First-principles data

Formula  Space group  Functional  Energy separation ΔE to the next valence band [eV]
AlVO$_{4}$  I$\bar{4}$, no. 82  r2SCAN  0.00
C16H32N4O8S2  P-1  r2SCAN+rVV10  0.00
KGeICl$_{2}$  P2$_{1}$/m, no. 11  r2SCAN+rVV10  0.02
Rb$_{2}$UOS$_{3}$  Immm, no. 71  r2SCAN+rVV10  0.51
SrHfWO$_{6}$  P$\bar{3}$1c, no. 163  r2SCAN  0.00
SrY$_{2}$Se$_{4}$  Pnma, no. 62  r2SCAN+rVV10  0.05
SrAs$_{2}$S$_{4}$  P1, no. 1  r2SCAN+rVV10  0.44
Rb$_{2}$HgPb  Cmcm, no. 63  r2SCAN  0.43
LiBaBiS$_{3}$  P2$_{1}$/m, no. 11  r2SCAN+rVV10  0.18
CdBeSe2  Pmn21  r2SCAN  0.35
KCoSnO$_{4}$  P2/m, no. 10  r2SCAN+U  0.11
KTl2I3  Immm  r2SCAN+rVV10  0.35
K$_{2}$SnP$_{2}$O$_{7}$  P2$_{1}$/c, no. 14  r2SCAN  0.00
SrLa$_{2}$SnO$_{6}$  R$\bar{3}$, no. 148  r2SCAN  0.32
YH$_{2}$Cl  R$\bar{3}$m, no. 166  r2SCAN+rVV10  1.89
KHgBrF$_{2}$  P2$_{1}$/m, no. 11  r2SCAN+rVV10  0.10
Ca$_{4}$As$_{2}$S  I$\bar{4}$2d, no. 122  r2SCAN  0.00
RbPdInF$_{6}$  C2, no. 5  r2SCAN  0.56
RbGeON  Pca2$_{1}$, no. 29  r2SCAN  0.00
Ba$_{2}$SrWO$_{6}$  R$\bar{3}$, no. 148  r2SCAN  0.06
KPbAcO$_{3}$  P2$_{1}$/m, no. 11  r2SCAN+rVV10  0.00
C$_{8}$H$_{9}$BrN$_{2}$O  P2$_{1}$, no. 4  r2SCAN+rVV10  0.00
Cs$_{2}$PtH$_{4}$  P4$_{2}$/mnm, no. 136  r2SCAN  0.00
(H$_{5}$O$_{2}$)(BF$_{4}$)  P2$_{1}$/c, no. 14  r2SCAN+rVV10  0.00
BaY$_{4}$Si$_{3}$O$_{13}$  P6$_{3}$, no. 173  r2SCAN  0.19
SiAsS3  C2/m  r2SCAN+rVV10  0.21
LaPS$_{4}$  I4$_{1}$/acd, no. 142  r2SCAN+rVV10  0.00
Hg$_{3}$BeTe$_{4}$  I$\bar{4}$2m, no. 121  r2SCAN+rVV10  0.00
RbNa$_{2}$ScBr$_{6}$  R3, no. 146  r2SCAN+rVV10  0.00
Tl$_{2}$CaGeCl$_{6}$  R$\bar{3}$, no. 148  r2SCAN+rVV10  0.79
Li3Pm2DyTe6  C2/m  r2SCAN+rVV10  0.03
AgScV2O7  C2  r2SCAN  0.65